Simulation summary

## Sr₃Sb₂O₃Te₃ [R3m]
r²SCAN+rVV10 results
cell volume V (hexagonal axes): 867.2 Å³
number of formula units Z: 3

## Co₉ZnGa₂ intermetallic [P4/mmm]
PBEsol results
cell volume: 132.3 Å³
number of formula units Z: 1